## Cs<sub>3</sub>Au<sub>3</sub>P<sub>2</sub> (R-3m)
v2-sregTM results
average electron effective mass: 0.48 mₑ

## CuMn<sub>2</sub>(PO<sub>4</sub>)<sub>3</sub> (P-1)
r2SCAN+U results
average electron effective mass: 5.20 mₑ